First-principles data

Within MACE-MPA-0 (machine-learned potential), tetragonal AlAuNb (I4mm, tetragonal) (remark: without LO-TO splitting) is found to have a highest optical phonon frequency at Γ of 302 cm^-1.
Within PBEsol+U, tetragonal NiMg<sub>7</sub>O<sub>8</sub> (P4/mmm, tetragonal) (remark: without LO-TO splitting) is found to have a highest optical phonon frequency at Γ of 605 cm^-1.